DFT results

N5Ti4 [I4/m, no. 87] was studied in r²SCAN, where its relative spread of the superconducting gap over the Fermi surface (r2SCAN, with any SOC correction) equals 116 %, its r2SCAN London penetration depth λL in the clean limit, including any SOC correction equals 79 nm, its ξ_clean (r²SCAN, incl. spin-orbit coupling correction, if any) equals 22 nm, its λep⟨(ħω)²⟩ in r²SCAN, including any correction for spin–orbit coupling equals 1194 meV² and its r2SCAN logarithmically averaged phonon energy ħω_log, with the spin-orbit coupling correction if any equals 20.8 meV.